{"formula": "W2Cr", "sg": "Cmcm", "xc": "r²SCAN", "DOS(E_F) [per eV per atom]": 0.44}
{"formula": "intermetallic ScPt", "sg": "Pnma, orthorhombic", "xc": "r²SCAN", "elastic stiffness C44 [GPa]": 45.5, "elastic stiffness C55 [GPa]": 40.2, "elastic stiffness C66 [GPa]": 58.3}
{"formula": "YRh3Ge2 (yttrium rhodium germanide)", "sg": "P63/mmc, hexagonal", "xc": "r²SCAN", "CIELAB lightness L*": 75, "a* (CIELAB colour)": 0.00, "b* value": 3, "C* (CIELAB color)": 3}
{"formula": "intermetallic Sc2RhIn", "sg": "P4/mmm, tetragonal", "xc": "r²SCAN", "σ_abs/V for a small spherical nanoparticle in water at λ = 400–700 nm [μm²/μm³]": 17, "σ_abs/V for a small spherical nanoparticle in water at λ = 700–1350 nm [μm²/μm³]": 5.9}
{"formula": "Fr2SnI6", "sg": "Fm-3m", "xc": "r²SCAN+rVV10", "G [GPa]": 7.3, "elastic modulus (E) [GPa]": 18.5, "Poisson ratio": 0.28, "density [g/cm³]": 5.52, "inverse volume compressibility [GPa]": 13.7, "A_U": 0.85}
{"formula": "Cs3AgSi4", "sg": "Pmmn", "xc": "r²SCAN", "effective mass of holes in the c direction [m_0]": 0.20, "m*_h,a [m_0]": 1.7, "hole mass along the b-axis [m_0]": 36}
{"formula": "ordered Mg0.75Cd0.25S0.25Se0.25Te0.5", "sg": "Cm, monoclinic", "case": "at p = 2 GPa", "xc": "HSE06", "calculated minimum vertical band gap [eV]": 2.469}
{"formula": "orthorhombic NiSi (001)/rhombohedral B (01-12) interface", "xc": "r²SCAN+rVV10", "shortest film–substrate distance [Å]": 2.04, "interface dipole [eV]": 0.01}
{"formula": "ordered Mg0.5Zn0.5V2O5", "sg": "Amm2, orthorhombic", "case": "at T = 600 K", "xc": "r²SCAN+U", "upper cut-off frequency enclosing 50% of the integrated spectral thermal conductivity κ(ω) for 100 nm grains [cm-1]": 92, "upper cut-off frequency enclosing 90% of the integrated spectral thermal conductivity κ(ω) for 100 nm grains [cm-1]": 631}
{"formula": "Rb2CaGeI6", "sg": "Fm-3m, cubic", "xc": "r²SCAN+rVV10", "Bader partial charge averaged over Rb sites [e]": 0.89, "Bader partial charge averaged over Ca sites [e]": 1.49, "Bader partial charge averaged over Ge sites [e]": 0.83, "Bader partial charge averaged over I sites [e]": -0.68}
{"formula": "ordered Sn0.2Ge0.8S0.4Te0.6", "sg": "I4mm, tetragonal", "xc": "PET-OMAD-S (machine-learned potential)", "ΔE_f [eV/atom]": -0.13}
{"formula": "InRh4S8 (indium rhodium sulfide)", "sg": "F-43m, cubic", "xc": "r²SCAN", "ε_1 at 633 nm": 13, "imaginary relative permittivity (2nk) at 633 nm": 7.4}
{"formula": "LiScSb (lithium scandium antimonide)", "sg": "P4/nmm, tetragonal", "xc": "r²SCAN", "mean atomic volume [Å3/atom]": 21.0}
{"formula": "Mg2CdZn3O6 (magnesium cadmium zinc oxide)", "sg": "P3m1, trigonal", "case": "biaxially strained by -1.6% in the (10-10) plane", "xc": "HSE06", "calculated minimum vertical band gap [eV]": 3.060}
{"formula": "intermetallic Ni11Pd6Au4", "sg": "C2/m, monoclinic", "xc": "r²SCAN", "density [g/cm³]": 12.24, "energy above the lowest-energy combination of other phases [meV/atom]": 139, "cohesive energy (E_coh) [eV/atom]": 4.17, "electronic DOS g(E_F) [per eV per atom]": 1.00}
{"formula": "intermetallic Rh2CoGa", "sg": "Fm-3m, cubic", "xc": "r²SCAN", "density [g/cm³]": 10.60, "energy above the lowest-energy combination of other phases [meV/atom]": 24, "cohesive energy (E_coh) [eV/atom]": 4.98}
{"formula": "Sr5GeBi2", "sg": "Pnma, orthorhombic", "xc": "r²SCAN+rVV10", "electron DOS effective mass [m_0]": 0.16, "CB effective density of states at 300 K [cm⁻³]": 1.6e+18, "ΔE to next CB [eV]": 0.11, "effective mass of a hole (m*_h) [m_0]": 0.79, "density of states effective mass of holes [m_0]": 1.6, "effective valence band density of states (300 K) [cm⁻³]": 4.9e+19}
{"formula": "MgMn2(PO4)2", "sg": "P-1", "xc": "r²SCAN+U shifted to the HSE06 gap", "direct absorption onset at α = 1 μm⁻¹ [eV]": 6.08, "calculated absorption onset energy minus bandgap [eV]": 1.12, "direct absorption onset at α = 10 μm⁻¹ [eV]": 7.24, "direct optical absorption coefficient α at λ = 589 nm [per μm]": 0.00, "ideal solar cell efficiency for a 0.5 μm thick absorber with direct absorption only [%]": 0.0}
{"formula": "a-Si0.66Ca0.34O0.63N0.69", "xc": "r²SCAN+rVV10", "remark": "a learned potential made the glass; this method failed its lab check; its conductivities tend to be low", "AF thermal conductivity at 600 K [W/(m K)]": 1.15}
{"formula": "Sb2AsSe2", "sg": "C2/m, monoclinic", "xc": "evGW0 from r²SCAN", "minimum direct band gap (evGW0) [eV]": 0.55}
{"formula": "Dy2O3 (dysprosium oxide)", "sg": "R-3m, rhombohedral", "case": "ISPIN = 1", "xc": "r²SCAN", "density [g/cm³]": 9.16, "lab value": "Dy2O3 (bcc, Ia-3): density 8.15 g/cm³"}
{"formula": "intermetallic NbMnRu2", "sg": "Fm-3m, cubic", "xc": "r²SCAN", "mean atomic volume [Å3/atom]": 14.8}
{"formula": "BeHg3S4 (beryllium mercury sulfide)", "sg": "P-43m, cubic", "xc": "r²SCAN", "lowest zone-centre optic mode frequency (negative when imaginary) [cm-1]": 24.67, "average lattice thermal conductivity at 300 K [W/(m K)]": 1.002, "mean κ_lat of the monoisotopic crystal at T = 300 K [W/(m K)]": 1.003}
{"formula": "KGaUCl6", "sg": "P-31c", "xc": "r²SCAN+U", "total magnetic moment per atom [Bohr magnetons per atom]": 0.22}